Task: estimate the r2SCAN+rVV10 result for the 119Sn Mössbauer spectrum of Ca-Sn-Bi compound Ca₄SnBi₂ in C2/m.
Answer: isomer shift against CaSnO3 or SnO2 (Sn) 2.13 mm/s, quadrupole splitting (Sn) -3.15 mm/s, field gradient Vzz (Sn) 37.7 ×10²¹ V/m² and field gradient's asymmetry (Sn) 0.25

Task: estimate the r2SCAN meta-GGA result for MoRhPt2 in Pmm2.
Answer: absorption of a small sphere in water (400 to 700 nm) 6.6 μm²/μm³ and absorption of a small sphere in water (700 to 1350 nm) 2.5 μm²/μm³

Task: estimate the r2SCAN meta-GGA result for Sc3AuN in Pm-3m.
Answer: site moments (Sc) 0.08 μB and site moments (Au) 0.05 μB

Task: estimate the HSE06+SOC result for the In₀.₃₇₅Ga₀.₆₂₅As₀.₅P₀.₅/Ga₀.₅₆₂₅Al₀.₄₃₇₅As heterojunction (substrate: GaAs(110)).
Answer: electron barrier from the first layer into the second 0.384 eV, hole barrier from the first layer into the second 0.098 eV, computed first layer's gap 1.439 eV and computed second layer's gap 1.921 eV